First-principles data

## Mg$_2$SnS$_4$ (magnesium tin sulfide) (Pnma, No. 62), Mg$_{\mathrm{Sn}}$, in the growth limit that most favours this defect
r2SCAN with HSE06 band edges results
remark: further charges may be stable
defect formation energy with E$_F$ halfway between the VBM and CBM: 1.68 eV

## beta-strontium cyanamide, S$_{\mathrm{N}}$, in the growth limit that most favours this defect
r2SCAN with HSE06 band edges results
defect formation energy with E$_F$ halfway between the VBM and CBM: 3.56 eV

## spinel zinc indate (Fd$\bar{3}$m, No. 227), Li$_{\mathrm{Zn}}$, in the growth limit that most favours this defect
r2SCAN with HSE06 band edges results
remark: further charges may be stable
defect formation energy with E$_F$ halfway between the VBM and CBM: 1.27 eV

## 2H-WS2 (P63/mmc), S vacancy, in the growth that favours it most
r2SCAN+rVV10 with HSE06 band edges results
defect formation energy with E$_F$ halfway between the VBM and CBM: 1.92 eV

## ZnWN$_2$ (zinc tungsten nitride) (P6$_3$/mmc, No. 194), Li$_{\mathrm{Zn}}$, at the chemical potentials of the host's decomposition phases
r2SCAN with HSE06 band edges results
remark: Its formation energy is below zero at every Fermi level, so either the crystal takes up this defect in bulk, or a competing phase that would limit it isn't listed
defect formation energy with E$_F$ halfway between the VBM and CBM: -1.20 eV

## BaZnSnS$_4$ (barium zinc tin sulfide) (Fdd2, No. 43), F$_{\mathrm{S}}$, Wyckoff position 16b at (0.13, 0.46, 0.88), most favourable chemical potential limit for the defect
r2SCAN+rVV10 with HSE06 band edges results
defect formation energy with E$_F$ halfway between the VBM and CBM: 1.68 eV

## Sr2ScGaS5 (Cmc21), S vacancy, site 4a at 0 0.29 0.02, in the growth that favours it most
r2SCAN with HSE06 band edges results
remark: further charges may be stable
defect formation energy with E$_F$ halfway between the VBM and CBM: 1.35 eV

## ordered CdSnAs$_{0.5}$P$_{1.5}$ (C2, No. 5), substitutional vanadium on the Sn site, in the growth limit that most favours this defect
r2SCAN+rVV10 with HSE06 band edges results
defect formation energy with E$_F$ halfway between the VBM and CBM: 1.54 eV

## double perovskite lanthanum magnesium titanate, H$_{\mathrm{i}}$, in the growth limit that most favours this defect
r2SCAN with HSE06 band edges results
remark: further charges may be stable
defect formation energy with E$_F$ halfway between the VBM and CBM: 0.95 eV

## ordered Mg$_{0.5}$Hg$_{0.5}$Se (P3m1, No. 156), Se$_{\mathrm{i}}$, in the growth limit that most favours this defect
r2SCAN+rVV10 with HSE06 band edges results
defect formation energy with E$_F$ halfway between the VBM and CBM: 1.36 eV

## keutschite (Cu$_2$AgAsS$_4$), H$_{\mathrm{i}}$, in the growth limit that most favours this defect
r2SCAN with HSE06 band edges results
remark: further charges may be stable
defect formation energy with E$_F$ halfway between the VBM and CBM: 1.63 eV

## Ca$_4$P$_6$O$_{19}$ (P$\bar{1}$, No. 2), S$_{\mathrm{O}}$, 2i site at (0.18, 0.97, 0.44), under the growth conditions most favorable for the defect
r2SCAN with HSE06 band edges results
defect formation energy with E$_F$ halfway between the VBM and CBM: 0.92 eV

## zirconium trisulfide (Cmcm, No. 63), Cl$_{\mathrm{S}}$, 4c site at fractional coordinates (0, 0.72, 0.25), growth optimized for forming this defect
r2SCAN+rVV10 with HSE06 band edges results
defect formation energy with E$_F$ halfway between the VBM and CBM: 0.51 eV

## indium sulfide (R$\bar{3}$c, No. 167), H$_{\mathrm{i}}$, in the growth limit that most favours this defect
r2SCAN with HSE06 band edges results
defect formation energy with E$_F$ halfway between the VBM and CBM: 0.29 eV

## Tl4SiS4 (Cc), Cl on S's site, site 4a at 0.35 0.35 0.63, in the growth that favours it most
r2SCAN+rVV10 with HSE06 band edges results
remark: further charges may be stable
defect formation energy with E$_F$ halfway between the VBM and CBM: 0.42 eV

## Sr$_2$OCN$_2$ (R$\bar{3}$m, No. 166), V$_{\mathrm{Sr}}$, in the growth limit that most favours this defect
r2SCAN with HSE06 band edges results
defect formation energy with E$_F$ halfway between the VBM and CBM: 2.90 eV

## ordered Cd$_{0.2}$Zn$_{0.8}$Se$_{0.8}$S$_{0.2}$ (Imm2, No. 44), V$_{\mathrm{Cd}}$, in the growth limit that most favours this defect
r2SCAN with HSE06 band edges results
remark: further charges may be stable
defect formation energy with E$_F$ halfway between the VBM and CBM: 1.31 eV

## TlLuTe$_2$ (thallium lutetium telluride) (R$\bar{3}$m, No. 166), Tl$_{\mathrm{i}}$, in the growth limit that most favours this defect
r2SCAN+rVV10 with HSE06 band edges results
defect formation energy with E$_F$ halfway between the VBM and CBM: 2.09 eV

## monoclinic yttrium oxide, O$_{\mathrm{i}}$, in the growth limit that most favours this defect
r2SCAN with HSE06 band edges results
remark: further charges may be stable
defect formation energy with E$_F$ halfway between the VBM and CBM: 0.93 eV

## WSrON$_2$ (P1, No. 1), V$_{\mathrm{O}}$, Wyckoff 1a, (x, y, z) = (0.49, 0.0, 0.04), μ$_i$ fixed by the compound's decomposition products
r2SCAN with HSE06 band edges results
remark: further charges may be stable
defect formation energy with E$_F$ halfway between the VBM and CBM: -0.81 eV

## 8H-zinc sulfide, In$_{\mathrm{Zn}}$, Wyckoff position 2b at (1/3, 2/3, 0.75), growth conditions that minimize the defect formation energy
r2SCAN with HSE06 band edges results
remark: further charges may be stable
defect formation energy with E$_F$ halfway between the VBM and CBM: 0.18 eV

## BaLa$_2$O$_4$ (barium lanthanum oxide) (Fd$\bar{3}$m, No. 227), Zr$_{\mathrm{La}}$, in the growth limit that most favours this defect
r2SCAN with HSE06 band edges results
remark: further charges may be stable
defect formation energy with E$_F$ halfway between the VBM and CBM: -0.38 eV

## ordered PbZr$_{0.5}$Ti$_{0.5}$O$_3$ (R3m, No. 160), Ru$_{\mathrm{i}}$, in the growth limit that most favours this defect
r2SCAN with HSE06 band edges results
remark: further charges may be stable
defect formation energy with E$_F$ halfway between the VBM and CBM: 2.64 eV

## ordered Mg$_{0.25}$Cd$_{0.25}$Zn$_{0.5}$Te (I$\bar{4}$2m, No. 121), Mg$_{\mathrm{Zn}}$, in the growth limit that most favours this defect
r2SCAN+rVV10 with HSE06 band edges results
defect formation energy with E$_F$ halfway between the VBM and CBM: -0.02 eV

## Sb8Se3S9 (P-1), N on S's site, site 2i at 0.48 0.81 0.21, in the growth that favours it most
r2SCAN+rVV10 with HSE06 band edges results
remark: further charges may be stable
defect formation energy with E$_F$ halfway between the VBM and CBM: 2.25 eV

## epsilon-gallium selenide, O$_{\mathrm{Se}}$, 2i site at (2/3, 1/3, 0.15), under the growth conditions most favorable for the defect
r2SCAN+rVV10 with HSE06 band edges results
defect formation energy with E$_F$ halfway between the VBM and CBM: 0.93 eV

## chalcopyrite cadmium silicon arsenide, H$_{\mathrm{i}}$, in the growth limit that most favours this defect
r2SCAN with HSE06 band edges results
defect formation energy with E$_F$ halfway between the VBM and CBM: 1.64 eV

## bismuth oxide (P2$_1$/c, No. 14), Pb$_{\mathrm{Bi}}$, at (0.21, 0.59, 0.07), Wyckoff 4e, for the growth condition that minimizes the defect's E$_f$
r2SCAN with HSE06 band edges results
remark: further charges may be stable
defect formation energy with E$_F$ halfway between the VBM and CBM: 0.11 eV

## Rb$_2$TbScTe$_4$ (rubidium terbium scandium telluride) (P2/m, No. 10), Ce$_{\mathrm{Tb}}$, in the growth limit that most favours this defect
r2SCAN+rVV10 with HSE06 band edges results
defect formation energy with E$_F$ halfway between the VBM and CBM: 0.14 eV

## GeAsSe (C2/m), F on Se's site, in the growth that favours it most
r2SCAN+rVV10 with HSE06 band edges results
defect formation energy with E$_F$ halfway between the VBM and CBM: 1.00 eV

## ordered CaSe$_{0.2}$S$_{0.8}$ (C2/m, No. 12), Ca$_{\mathrm{i}}$, in the growth limit that most favours this defect
r2SCAN with HSE06 band edges results
remark: further charges may be stable
defect formation energy with E$_F$ halfway between the VBM and CBM: 2.04 eV

## IrAs3 (Im-3), P on As's site, in the growth that favours it most
r2SCAN with HSE06 band edges results
defect formation energy with E$_F$ halfway between the VBM and CBM: 0.15 eV